Simulation summary

DFT (PBEsol) gives Mn in No. 213 a conventional cell volume of 211.8 Å³ and a number of atoms in the cell of 20. DFT (PBEsol) predicts that MoWS₆ in No. 123 has a conventional cell volume of 199.1 Å³ and a number of formula units Z of 1.